Computed values

formula; symmetry; method; volume-normalised absorption cross-section of a small spherical particle in water over 400–700 nm [μm²/μm³]; volume-normalised absorption cross-section of a small spherical particle in water over 700–1350 nm [μm²/μm³]
La2Ni; Cmcm; r2SCAN meta-GGA; 18; 4.4
InTi4S8; R-3m; r2SCAN meta-GGA; 18; 7.7
Cu5InSi; P4/mmm; r2SCAN meta-GGA; 24; 3.1
AuIn5; C2/m; r2SCAN meta-GGA; 6.2; 1.7
VNi2Ru; P4/mmm; r2SCAN meta-GGA; 7.3; 2.2
Hf5Fe6Al; Immm; r2SCAN meta-GGA; 8.9; 3.2
Ca2Pd5Au4; Fmmm; r2SCAN meta-GGA; 20; 5.7
Ca4Ag2AuZn; R-3m; r2SCAN meta-GGA; 41; 5.8
SrAuIn; P-6m2; r2SCAN meta-GGA; 40; 6.3
SrPt2InSn; P21/m; r2SCAN meta-GGA; 28; 4.8
La3B2N4; Immm; r2SCAN meta-GGA; 7.7; 10
La5RhSe4; I4/mmm; r2SCAN+rVV10; 19; 16